Q: What does r2SCAN+rVV10 give for K16Cd8Te15 (P1)?
A: The total spin moment is 0.00 μB/formula unit.

Task: estimate the GGA-PBEsol result for MoMn3Ge2C2 (P3m1) (remark: another spin order may be lower).
Answer: net magnetisation 4.54 μB per formula unit